DFT results

compound	symmetry	method	remark	total spin moment [μB/formula unit]
DyMgPd	P-62m	DFT-r2SCAN	4f moments left out	0.00
B$_2$Se$_3$Cl$_3$	No. 175	r²SCAN+rVV10	-	0.00
Cr3TlB4	Pmmm	DFT (LDA)	another spin order may be lower	0.56
(CNCl)(CO$_2$)$_2$	No. 156	r²SCAN+D4	-	0.00
WCo$_2$Si	No. 225	vdW-DF-cx	another spin order may be lower	0.75
Ce3NS3	Pnma	DFT-r2SCAN	-	2.99
Na$_5$YSb$_4$Te$_{10}$	No. 88	DFT-r2SCAN	-	0.00
CsGdO$_2$	No. 194	DFT-r2SCAN	-	0.00
β-InSe	P63/mmc	vdW-DF3-opt2	-	0.00
YBiFe2O6	R3	r²SCAN+U	-	0.00
KFeCl$_3$	No. 62	r²SCAN+rVV10	-	0.00
full-Heusler Co$_2$FeAl	-	DFT-r2SCAN	-	5.02
Ti5Ge3	P63/mcm	r²SCAN+D3	-	0.00
NbSeBr	No. 160	r²SCAN+rVV10	-	0.00
Ag$_8$Cd$_{16}$Al$_7$SbS$_{32}$	No. 121	HSEsol	-	0.00
nickel oxide	No. 129	r²SCAN+rVV10	doubtful; another spin order may be lower	0.86
LaAlTeO$_6$	No. 163	r²SCAN+rVV10	-	0.00
Fe$_3$SnGe$_2$	No. 191	DFT-r2SCAN	-	0.00
CoFe2Se4	C2/m	DFT-r2SCAN	other calculations of this phase find no net moment	4.60
Sr$_2$CuCrF$_{10}$	No. 2	PBE+U	another spin order may be lower	3.00
Ba$_5$Ca$_6$	No. 71	DFT-r2SCAN	-	0.08
KNa$_8$V$_3$O$_3$S$_9$	No. 4	DFT-HSE06	-	0.00
Ca$_3$Sn$_2$N$_2$	No. 11	DFT-HSE06	-	0.00
RhIrB	Pnma	DFT-r2SCAN	-	0.00
Li$_2$Cr(CO$_3$)(PO$_4$)	No. 4	r²SCAN+U	-	0.00
TiVAl$_4$	No. 109	DFT-PBEsol	-	0.00
As2FeV	P-3m1	DFT (LDA)	another spin order may be lower	1.17
Al$_2$Hf$_3$N$_5$	No. 12	DFT-r2SCAN	-	0.00
Ru5Mn3	I4/mmm	MS-B86bl	not the ground state	3.94
Sc$_2$Ag$_3$Sb$_3$	No. 161	r²SCAN+rVV10	-	0.00
γ-lithium phosphate	-	DFT-r2SCAN	-	0.00
CsGeBr$_2$F	No. 8	DFT-r2SCAN	-	0.00